DFT results

Crystal  Symmetry  Method  Remark  Result
Fe10OF19  P1  r2SCAN+U  -  electric field gradient Vzz at O -3.62 ×10²¹ V/m²; (Vxx − Vyy)/Vzz at the O site 0.17; magnitude of the O quadrupole coupling constant 2.24 MHz; highest nuclear quadrupole resonance frequency of oxygen 0.668 MHz
Sb(0001) covered by ScRh3(111), coincidence cell 2  -  r2SCAN+rVV10  -  work of separation 2.35 J m-2; shortest interatomic distance across the interface 2.55 Å; contact potential across the interface 0.0105 eV
ScSe/c-BN(001) metal-semiconductor junction  -  r2SCAN with HSE06 band edges  this method failed its lab check  n-type Schottky barrier 3.51 eV; p-type Schottky barrier 2.27 eV
Nb5Ge3  P63/mcm  DFT-r2SCAN  -  CIELAB lightness 78; color coordinate a* 2; colour coordinate b* 3; C* (CIELAB color) 3